Calculated properties

r2SCAN, with a core hole run on bismuth telluride (BiTe3) in R-3m, #166, element: Te finished: mean Te 3d5/2 binding energy with a core hole = 572.47 eV, range of the Te 3d5/2 binding energies over the sites = 1.77 eV
r2SCAN, with a core hole run on K2Na4Te5 in Immm, element: Te finished: mean Te 3d5/2 binding energy with a core hole = 572.15 eV
r2SCAN, with a core hole run on PbAl3Te4 in P-3m1, element: Te finished: mean Te 3d5/2 binding energy with a core hole = 573.48 eV, range of the Te 3d5/2 binding energies over the sites = 1.67 eV